DFT results

1. Pd8Y2As (P4/mmm, tetragonal): r2SCAN meta-GGA 11 component of the elastic stiffness tensor in Voigt notation 203 GPa, 12 component of the elastic stiffness tensor in Voigt notation 114 GPa, 13 component of the elastic stiffness tensor in Voigt notation 112 GPa, 33 component of the elastic stiffness tensor in Voigt notation 208 GPa, 44 component of the elastic stiffness tensor in Voigt notation 56.2 GPa, 66 component of the elastic stiffness tensor in Voigt notation 65.6 GPa
2. Ca2Rh3Si5 (C2/c): r2SCAN meta-GGA volume per atom 16.4 Å³ per atom
3. CrSi2-type TaGe2: r2SCAN meta-GGA fully quasi-harmonic mean linear thermal expansivity at T = 300 K computed with r2SCAN 9.8 ×10⁻⁶ K⁻¹, proportion of the positive part of the thermal expansion coefficient α at 300 K cancelled by phonons with Grüneisen parameter γ < 0, from the r2SCAN functional 0.00 %
4. Cu2HoSi2 (I4/mmm, tetragonal): r2SCAN meta-GGA Ho 5d electron count per atom (filled states) 2.4, centre of gravity of the occupied Ho 5d states with respect to the Fermi energy -3.10 eV, Cu 3d electron count per atom (filled states) 9.7, centre of gravity of the occupied Cu 3d states with respect to the Fermi energy -3.95 eV, Si 3p electron count per atom (filled states) 3.2, centre of gravity of the occupied Si 3p states with respect to the Fermi energy -3.77 eV
5. orthorhombic CrB, +4.5% shear strain between [001] and [010]: HSE12s average DOS within approximately ±0.2 eV of the Fermi level 0.423 states/eV per atom, mean magnitude of the group velocity on the Fermi surface 4.935 10⁵ m/s, strain energy per atom 12.05 meV per atom, shear stress 10.76 GPa
6. Zn2CaNa2S4 (C2/m, monoclinic): r2SCAN meta-GGA nearest-neighbour Zn–S distance 2.26 Å, nearest-neighbour Ca–S distance 2.79 Å, nearest-neighbour Na–S distance 2.83 Å
7. Ni20V3B6 (Fm-3m, cubic), Ni–V exchange defect, charge: 0: r2SCAN meta-GGA total energy change on exchanging the positions of two nearby atoms 0.99 eV
8. Cu3KSe2 (C2/m, monoclinic): r2SCAN meta-GGA 46 component of the elastic stiffness tensor in Voigt notation 8.3 GPa